Computed values

r²SCAN+U predicts that La$_4$Ni$_3$FeO$_{12}$ in P-1 has a La 5d partial density of states at the Fermi level per eV per La atom of 0.005, a La 4f partial density of states at the Fermi level per eV per La atom of 0.005, a Ni 3d partial density of states at the Fermi level per eV per Ni atom of 0.16, a Fe 3d partial density of states at the Fermi level per eV per Fe atom of 0.17 and an O 2p partial density of states at the Fermi level per eV per O atom of 0.13.